First-principles data

AlPO4 (space group P21), +2.4% biaxial strain in the (001) plane, other dimensions held | DFT-HSE06 (remark: without LO-TO splitting) | highest Γ-point phonon frequency: 1282 cm^-1
PbTiO<sub>4</sub> (space group I4<sub>1</sub>md), CB electrons | r2SCAN + SOC | thermopower at 300 K for a doping level of 1e+18 cm⁻³: -473 μV K⁻¹ | thermopower at 300 K for a doping level of 1e+19 cm⁻³: -281 μV K⁻¹ | thermopower at 300 K for a doping level of 1e+20 cm⁻³: -117 μV K⁻¹ | thermopower at 300 K for a doping level of 1e+21 cm⁻³: -35 μV K⁻¹
C<sub>8</sub>H<sub>12</sub>N<sub>2</sub>O<sub>4</sub>S<sub>2</sub>Zn (space group P2<sub>1</sub>) | r2SCAN+rVV10 | bulk elastic modulus: 20 GPa
Cd<sub>2</sub>GeTe<sub>4</sub> (space group I-42m) | DFT-PBEsol | elastic Debye temperature θ<sub>D</sub>: 146.8 K
Zr<sub>5</sub>Fe<sub>2</sub>Bi (space group I4/mcm) | DFT-r2SCAN | principal EFG component V<sub>zz</sub> at the Fe site: 4.33 ×10²¹ V/m² | asymmetry parameter of the electric field gradient at Fe: 0.21 | principal EFG component V<sub>zz</sub> at the Bi site: 12.3 ×10²¹ V/m² | asymmetry parameter of the electric field gradient at Bi: 0.09 | Bi quadrupolar coupling magnitude: 125 MHz | highest-frequency Bi NQR line: 20.9 MHz
GaAlAsSb (space group P2/m) | DFT-r2SCAN | volume: 26.6 Å³/atom
Cu<sub>2</sub>MgGeTe<sub>4</sub> (space group I-4) | MACE-MPA-0+D3(BJ) (machine-learned potential) | bulk elastic modulus: 48 GPa
PdTe2Br6 (space group P-1), at 8 GPa | rVV10 | hole eff. mass (directional harmonic avg.): 0.610 m0
Zr<sub>2</sub>TiPtS<sub>8</sub> (space group P2/m), +1.2% axial strain in the [010] direction | r2SCAN+D3(BJ) | calculated lowest direct bandgap: 0.761 eV
C<sub>17</sub>H<sub>14</sub>O<sub>3</sub> (space group P-1) | r2SCAN+rVV10 | closest C–H contact distance: 1.08 Å | closest C–O contact distance: 1.23 Å | C–C nearest-neighbor distance: 1.35 Å
NbC<sub>6</sub> (space group P6/mmm), double counting: fixed, bands: pbesol, kelvin: 600 | PBEsol+DMFT at 600 K with a fixed double counting, paramagnetic | gap in the paramagnetic DMFT spectral function: 0.0 eV | effective mass enhancement from dynamical mean-field theory: 1.60 | Sommerfeld constant per formula unit calculated within DMFT: 12.2 mJ/(mol K²) | largest persistent on-site moment along one axis in the paramagnetic DMFT solution: 0.50 Bohr magnetons | max. local √⟨m_z²⟩ (DMFT): 1.68 Bohr magnetons
Sr<sub>2</sub>Ag(AsO<sub>4</sub>)<sub>2</sub> (space group C2/m), (010)-oriented surface, terminated by half a plane of O, with Sr<sub>2</sub>AgAs<sub>2</sub>O<sub>4</sub> beneath, from the bulk band edges | DFT-r2SCAN | surface ionization energy: 6.82 eV
4H-SiC, platinum interstitial | r2SCAN with HSE06 band edges (remark: further charges may be stable) | charge-state transition level (2+/+) referenced to the VBM: 0.82 eV | charge-state transition level (2+/+) under the CBM: 2.32 eV
Y<sub>7</sub>CoCl<sub>12</sub> (space group R-3) | r2SCAN+rVV10 | closest Y–Co contact distance: 2.55 Å | closest Y–Cl contact distance: 2.65 Å
Y<sub>2</sub>Fe<sub>2</sub>C<sub>3</sub> (space group C2/m) | DFT-r2SCAN | unscreened plasma frequency: 1.41 eV | v<sub>F</sub>,rms: 1.57 ×10⁵ m/s | figure of merit ρ<sub>0λ</sub>: 42.9 ×10⁻¹⁶ Ω m² | ω<sub>p</sub>,min: 1.23 eV | ħω_p (max): 1.62 eV | resistivity–mean free path product along the best axis: 33.8 ×10⁻¹⁶ Ω m²
Au4AlP10 (space group R3m) | DFT-r2SCAN | P–P nearest-neighbor distance: 2.19 Å | closest Au–P contact distance: 2.35 Å | closest Al–P contact distance: 2.56 Å